Simulation summary

Li$_2$VO$_2$F (lithium vanadium oxyfluoride) in #12; r2SCAN+U; electric field gradient V$_{zz}$ at F: -0.64 ×10²¹ V/m²; EFG asymmetry (F): 0.20
TbAs (100) [Fm$\bar{3}$m]/CaO (100) [Fm$\bar{3}$m] interface; r2SCAN+rVV10 (remark: this method failed a lab check: work of separation); ideal work of separation (W$_{sep}$): 0.676 J/m^2
GaInO$_3$ II, -1.5% [11$\bar{2}$0] uniaxial strain; r2SCAN+D4 (remark: without LO-TO splitting); maximum zone-center phonon frequency (no LO-TO splitting): 681 1/cm
FeNiLaCaO$_6$ in #7; r2SCAN+U; elastic stiffness constant C$_{11}$: 277 GPa; elastic stiffness constant C$_{12}$: 117 GPa; elastic stiffness constant C$_{13}$: 128 GPa; elastic stiffness constant C$_{22}$: 251 GPa; elastic stiffness constant C$_{23}$: 100 GPa; elastic stiffness constant C$_{33}$: 273 GPa
V$_2$Ba$_3$O$_3$S$_4$ in #173; r2SCAN with spin–orbit coupling; spin-only magnetisation: 0.09 T
α-neodymium metaborate, B-site Be (Be$_{\mathrm{B}}$), 4e site at (0, 0.78, 0.25), most favorable growth conditions for the defect; r2SCAN with HSE06 band edges (remark: further charges may be stable); defect formation energy with E$_F$ halfway between the VBM and CBM: -0.90 eV
MnFe$_3$Cr$_2$P$_6$O$_{24}$ in #1; r2SCAN+U; magnetization M: 0.0 Bohr magnetons per atom
LaPt4Bi in F-43m; r²SCAN; Fermi-level density of states g(E$_F$) in the presence of SOC: 0.57 per eV per atom
rubidium lithium palladium fluoride (Rb$_3$Li$_2$PdF$_9$) in #164; r²SCAN; effective mass of electrons: 6.00 m0
hafnium zirconium platinum antimonide (HfZr$_2$Pt$_4$Sb$_4$) in #121, negative charge carriers (e⁻); HSE06 with spin–orbit coupling; largest ratio of power factor to scattering time at room temperature with a thermopower of at least 100 μV/K in magnitude: 2.5 ×10¹⁰ W/(m K² s); largest ratio of power factor to scattering time at 600 K with a thermopower of at least 100 μV/K in magnitude: 26 ×10¹⁰ W/(m K² s)
calcium lead tin telluride (CaPb$_2$SnTe$_4$) in #10, +1.2% [001] uniaxial strain; GGA-PBEsol; wavenumber of the lowest-lying optical phonon at the Brillouin zone centre (negative if imaginary): 24.99 1/cm
manganese iron arsenide (Mn$_2$FeAs) in #216, (1 1 0)-oriented surface, t$_{film}$ = 8.0 Å; PBEsol+DMFT; highest long-lived on-site d-electron moment in the paramagnetic (PM) phase: 3.336 μ_B; maximum equal-time d-shell moment: 3.533 μ_B
scandium magnesium hafnium nitride (Sc$_2$MgHfN) in #123; r²SCAN; electric field gradient V$_{zz}$ at Sc: -5.47 ×10²¹ V/m²; EFG asymmetry (Sc): 0.31; Sc quadrupolar coupling magnitude: 29.1 MHz; highest-frequency Sc NQR line: 6.17 MHz; electric field gradient V$_{zz}$ at Mg: 0.02 ×10²¹ V/m²; electric field gradient V$_{zz}$ at Hf: -41.8 ×10²¹ V/m²
barium calcium nickel fluoride (BaCaNiF$_6$) in #163; r2SCAN+U; Weiss temperature θ$_W$: -0.26 K
CuAu-I In$_{0.5}$Al$_{0.5}$As, As interstitial (As$_{\mathrm{i}}$), Δμ at the growth limit of lowest defect ΔH$_f$; r2SCAN+rVV10 with HSE06 band edges; energy of formation for net charge +3 with the electron chemical potential at the VBM: 2.38 eV; energy of formation for net charge +2 with the electron chemical potential at the VBM: 2.47 eV; energy of formation for net charge +1 with the electron chemical potential at the VBM: 2.34 eV; energy of formation for net charge 0 with the electron chemical potential at the VBM: 3.08 eV; energy of formation for net charge -1 with the electron chemical potential at the VBM: 3.99 eV
AlSe (aluminum monoselenide) in #194; r2SCAN with spin–orbit coupling; Seebeck coefficient along a at zero doping and T = 900 K: -664 μV K⁻¹
AlSiTe in #166, [1$\bar{1}$00]–[0001] shear strain: +4.5%; rev-vdW-DF2 (remark: without LO-TO splitting); maximum zone-center phonon frequency (no LO-TO splitting): 473 1/cm
strontium zirconium lead oxide (SrZrPbO$_5$) in #2; GGA-PBEsol (remark: doubtful); hole effective mass m$_h$* harmonically averaged over directions: 3.127 m0
LiY$_3$Ga$_2$ intermetallic in #123; r²SCAN; density ρ: 4.82 g/cm3; energy relative to competing phases: 122 meV atom⁻¹; crystal binding energy relative to isolated atoms: 3.69 eV per atom; density of states at the Fermi level: 0.49 per eV per atom
1L-ZrS$_2$/1L-MoTe$_2$; r2SCAN+rVV10 with HSE06 band edges (remark: unreliable, as it has next to no gap); barrier height for electrons going from the bottom layer to the top layer: -1.12 eV
MnNi$_4$Pd intermetallic in #216; r²SCAN; N(E$_F$): 0.91 per eV per atom
sillenite Bi12AlO20; r2SCAN+rVV10; density ρ: 9.40 g/cm3; energy relative to competing phases: 27 meV atom⁻¹; crystal binding energy relative to isolated atoms: 4.23 eV per atom; density of states at the Fermi level: 0.37 per eV per atom
NiCr2SnO6 in R3; HSE; theoretical band gap: 4.2 eV
double perovskite PtMgLa$_2$O$_6$; AMSET without the carriers' screening of phonons (r2SCAN's bands fitted to HSE06's, with spin-orbit coupling); relative contribution of polar optical phonons to electron scattering in the pure crystal at 900 K: 95 %; ratio of the maximum n-type power factor along the best axis to the worst-axis power factor at the same carrier concentration (AMSET, 900 K): 1.7; maximum n-type power factor along the best axis at 900 K (AMSET): 3.2 μW/(cm K²); AMSET n-type conductivity at 900 K for n = 10¹⁹ cm⁻³: 1 S/cm; AMSET-calculated mobility at 900 K for an electron concentration of 10¹⁹ cm⁻³: 1 cm2/V·s